Q: What does GGA-PBEsol give for a neutral In-on-Y antisite (13-fold site) in Y6RuIn2 (P-62m) (54-atom cell)?
A: The density of states N(E) averaged over approximately EF ± 0.4 eV is 1.141 states/eV per atom.